Computed values

| compound | symmetry | theory | unit-cell volume (24 atoms) [Å³] |
|---|---|---|---|
| monoclinic HfO8SiZr2 | Cm, monoclinic | DFT (PBEsol) | 305.2 |